Calculated properties

We ran PBEsol on NaCl-type CuCl and found that its unit-cell volume is 125.5 Å³, its number of atoms in the cell is 8 and its volume per atom is 15.68 Å³.
We ran HSE06 on BaGeH3 (space group C2) and found that its unit-cell volume (Z = 4) is 356.6 Å³.
When the beryllium iron oxide BeFe2O4 (space group Pnma) is calculated with r2SCAN+U, the unit-cell volume (Z = 4) is 264.3 Å³.
We ran PBEsol on Ir3Pt intermetallic (space group Pm-3m) and found that its unit-cell volume (Z = 1) is 57.08 Å³.
We ran PBE on the scandium aluminum nitride Sc5AlN6 (space group C2/m) and found that its unit-cell volume (24 atoms) is 266.1 Å³.
We ran r2SCAN+U on MnKCl2F (space group P4/mmm) and found that its unit-cell volume (Z = 1) is 108.4 Å³.
When the calcium titanium oxide CaTi5O11 (space group Pnma) is calculated with r2SCAN, the unit-cell volume (68 atoms) is 807.2 Å³.
We ran PBE on the thallium bismuth sulfide TlBiS2 (space group R-3m) and found that its unit-cell volume (hexagonal axes) is 334.1 Å³, its number of atoms in the cell is 12 and its volume per atom is 27.84 Å³.
We ran r2SCAN+rVV10 on the lanthanum silver cadmium antimonide LaAgCdSb2 (space group P3m1) and found that its unit-cell volume is 141.2 Å³ and its number of atoms in the cell is 5.
We ran PBEsol on Cs3SO4Br (space group P-43m) and found that its unit-cell volume is 268.5 Å³ and its number of formula units Z is 1.
We ran r2SCAN+U on SrCaCuP2O8 (space group P-1) and found that its unit-cell volume is 325.0 Å³ and its number of formula units Z is 2.
We ran r2SCAN on the calcium rhodium arsenide CaRh6As4 (space group P-6m2) and found that its unit-cell volume (11 atoms) is 170.7 Å³.
When the magnesium nickel hydride Mg2NiH4 (space group Imm2) is calculated with r2SCAN, the unit-cell volume (14 atoms) is 129.6 Å³.
We ran r2SCAN on NiCo3 intermetallic (space group Pm-3m) and found that its unit-cell volume is 42.76 Å³ and its number of atoms in the cell is 4.
We ran r2SCAN+rVV10 on the scandium tungsten telluride Sc2WTe5 (space group P312) and found that its unit-cell volume is 932.2 Å³, its number of atoms in the cell is 32 and its volume per atom is 29.13 Å³.
We ran PET-MAD-S 1.6 (machine-learned potential) on W2Ag intermetallic (space group Cmmm) (remark: doubtful: it relaxed to a cell whose proportions differ from the given one's by over 8%) and found that its unit-cell volume is 195.5 Å³ and its number of formula units Z is 4.